DFT results

LDA predicts that NbMo₃CN₃ (#156) (+0.8% equibiaxial strain in (0001)) has an average DOS within approximately ±0.2 eV of the Fermi level of 0.353 states/eV per atom.
SCAN predicts that SiTe2 (Ibam) (-0.75% biaxial strain in the (001) plane) has a calculated band gap E_g of 0.38 eV.